Hf2NbC3 (P-3m1) (-0.8% uniaxial strain along [0001]) was studied in DFT-r2SCAN, where its lowest zone-center optical phonon frequency (negative if imaginary) equals 119.0 cm^-1.
Ga5Al2SbAs6 (R3m) (+2% uniaxial strain parallel to [11-20]) was studied in MACE-MPA-0 (machine-learned potential), where its lowest zone-center optical phonon frequency (negative if imaginary) equals 28.88 cm^-1.
Within DFT-PBEsol, CsRbCa2Sb2 (P4mm) is found to have a lowest zone-center optical phonon frequency (negative if imaginary) of 45.68 cm^-1, a mean high-frequency relative permittivity of 6.338, a zero-frequency electronic refractive index (directional average) of 2.518 and an optical birefringence (extraordinary minus ordinary) of -0.127.
Within DFT-r2SCAN, B19 VPt (Pmma) (-1.6% uniaxial strain parallel to [010]) is found to have a lowest zone-center optical phonon frequency (negative if imaginary) of 85.89 cm^-1.
Sc2Ga2AlN5 (R3m) was studied in DFT-PBEsol, where its lowest zone-center optical phonon frequency (negative if imaginary) equals 95.60 cm^-1, its mean high-frequency relative permittivity equals 8.364, its zero-frequency electronic refractive index (directional average) equals 2.892 and its optical birefringence (extraordinary minus ordinary) equals -0.053.
Within DFT-PBEsol, TiPSe (Immm) is found to have a lowest zone-center optical phonon frequency (negative if imaginary) of 137.6 cm^-1.
AuAsTe4 (C2/m) (at 1.5 GPa) was studied in PET-OMat-S (machine-learned potential), where its lowest zone-center optical phonon frequency (negative if imaginary) equals 43.68 cm^-1.
Within DFT-r2SCAN, CuHgInTe3 (Cm) is found to have a lowest zone-center optical phonon frequency (negative if imaginary) of 28.17 cm^-1, a directionally averaged lattice thermal conductivity κL at 300 K of 1.952 W/mK and an average κL at 300 K (isotopically pure) of 1.960 W/mK.
TiNi5 (Cmmm) (-2% uniaxial strain parallel to [001]) was studied in DFT-r2SCAN, where its lowest zone-center optical phonon frequency (negative if imaginary) equals 174.6 cm^-1.
SnGe3S8 (P-4) was studied in DFT-PBEsol, where its lowest zone-center optical phonon frequency (negative if imaginary) equals 55.89 cm^-1, its mean high-frequency relative permittivity equals 6.096, its directionally averaged lattice thermal conductivity κL at 300 K equals 2.342 W/mK, its in-plane (⊥ c) lattice thermal conductivity at 300 K equals 2.183 W/mK, its c-axis κ_lat at 300 K equals 2.659 W/mK and its average κL at 300 K (isotopically pure) equals 2.370 W/mK.
Within MACE-MPA-0 (machine-learned potential), Au4Li4Ge (I4/mmm) is found to have a lowest zone-center optical phonon frequency (negative if imaginary) of 35.54 cm^-1.
Within DFT-PBEsol, germanium diselenide (GeSe2) (Pa-3) (cell parameters taken from PbSe2) is found to have a lowest zone-center optical phonon frequency (negative if imaginary) of -106.8 cm^-1.